crystal, symmetry, method, result
Ca₂NaSbO, P4/mmm, MACE-MPA-0+D3(BJ) (machine-learned potential), cell volume V 105.0 Å³; number of formula units Z 1
SnZn7Se4Te4, Pm, rev-vdW-DF2, cell volume V (16 atoms) 361.2 Å³